* monoclinic SiGeN₂O (Cc): PET-MAD-S 1.6+D3(BJ) (machine-learned potential) conventional cell volume (20 atoms) 252.7 Å³, volume per atom 12.64 Å³
* PbBeZn2S4 (P3m1): PET-OMat-S (machine-learned potential) volume of the unit cell (8 atoms) 173.1 Å³
* monoclinic WHf₂MoS₅Se₃ (Pm): r2SCAN+D3(BJ) volume of the conventional unit cell 251.0 Å³, number of formula units Z 1
* triclinic BaAgCoF₆ (P1): r2SCAN+U unit-cell volume (9 atoms) 123.8 Å³
* monoclinic Pt₅Se₄ (P2₁/c): DFT (PBE) unit-cell volume (18 atoms) 345.6 Å³, volume per atom 19.20 Å³
* hexagonal VCuNi (P6̄m2): DFT (r2SCAN) unit-cell volume (Z = 1) 35.04 Å³
* KNaTlF5 (C2/c): DFT (r2SCAN) unit-cell volume 568.6 Å³, number of atoms in the cell 32
* triclinic NbS₂F₂ (P1̄): HSE06+D3(BJ) volume of the unit cell 160.3 Å³, number of atoms in the cell 10
* hexagonal RaHfS₃ (P6₃/mmc): r2SCAN+rVV10 cell volume V 258.0 Å³, number of atoms in the cell 10, volume per atom 25.80 Å³
* orthorhombic La₂Rh₄Bi₃ (Cmce): DFT (r2SCAN) volume of the unit cell (Z = 4) 794.5 Å³
* rhombohedral Ta₂WB₆ (R3̄m): MS-PBEl volume of the conventional unit cell (hexagonal axes) 243.9 Å³, number of atoms in the cell 27
* Sr2SO5 (C2/m): DFT (r2SCAN) unit-cell volume 492.8 Å³, number of atoms in the cell 32
* tetragonal GdTaO₄ (I4₁/a): DFT (PBEsol) unit-cell volume 300.0 Å³, number of formula units Z 4, volume per atom 12.50 Å³
* Pd8Bi3P (Cm): DFT (r2SCAN) conventional cell volume 433.2 Å³, number of formula units Z 2
* Al2Te2ClBr (Cm): rVV10 unit-cell volume 386.0 Å³, number of formula units Z 2, volume per atom 32.17 Å³
* Er4Pd7Ga6 (Im-3m): DFT (r2SCAN) cell volume V (Z = 2) 602.5 Å³
* LaIr3In2 (P6/mmm): DFT (r2SCAN) conventional cell volume (Z = 1) 120.4 Å³, volume per atom 20.06 Å³
* tetragonal Gd₂Ti₂O₅Se₂ (I4/mmm): PBE+U unit cell volume (Z = 2) 359.0 Å³
* tetragonal Na₄Cd₂CS₂ (P4/mmm): PET-MAD-S 1.6 (machine-learned potential) unit cell volume (9 atoms) 184.3 Å³
* trigonal Mg₂AsI₆Br (P3̄): hybrid DFT (HSE06) conventional cell volume 887.4 Å³, number of atoms in the cell 20
* orthorhombic Al₅Sb₃Te₃ (Pmm2): DFT (r2SCAN) cell volume V (Z = 1) 341.8 Å³
* cubic Cs₂InGaF₆ (Fm3̄m): DFT (r2SCAN) cell volume 757.6 Å³, number of atoms in the cell 40
* tetragonal Ca₅Mg₄V₆O₂₄ (I4₁22): r2SCAN+U unit cell volume (156 atoms) 1911 Å³, volume per atom 12.25 Å³
* tetragonal NiAuSn₄ (P4/mmm): DFT (PBEsol) volume of the conventional unit cell (Z = 1) 133.8 Å³